[r²SCAN] monoclinic Ac2CuP2O (C2/m): nearest neighbours (P–P) = 2.26 Å, nearest neighbours (Cu–P) = 2.35 Å, nearest neighbours (Ac–O) = 2.46 Å
[r²SCAN] TiMnSi (Pnma): nearest neighbours (Mn–Si) = 2.40 Å, nearest neighbours (Ti–Si) = 2.60 Å
[r²SCAN] orthorhombic Ba(ClO3)2 (barium chlorate) (Fdd2): nearest neighbours (Cl–O) = 1.47 Å, nearest neighbours (Ba–O) = 2.77 Å
[r²SCAN+U] Na2MgMnCl6 (R3): nearest neighbours (Mg–Cl) = 2.49 Å, nearest neighbours (Mn–Cl) = 2.52 Å, nearest neighbours (Na–Cl) = 2.73 Å